Calculated properties

trigonal Ba<sub>3</sub>AlSn<sub>2</sub>O<sub>9</sub> (space group P-3m1) by DFT-r2SCAN => colour parameter L* 34, CIELAB red-green coordinate a* -2, CIE b* -7, C* (CIELAB color) 7
tetragonal Y<sub>2</sub>FeAgC (space group P4/mmm) by DFT-r2SCAN => colour parameter L* 73, CIELAB red-green coordinate a* -2, CIE b* 1, C* (CIELAB color) 3
hexagonal Hf<sub>3</sub>Zr<sub>3</sub>ZnSb<sub>2</sub> (space group P-62m) by DFT-r2SCAN => colour parameter L* 76, CIELAB red-green coordinate a* -3, CIE b* 3, C* (CIELAB color) 4
tetragonal TiTaZn<sub>2</sub> (space group P4/mmm) by DFT-r2SCAN => colour parameter L* 76, CIELAB red-green coordinate a* -1, CIE b* 0.00, C* (CIELAB color) 1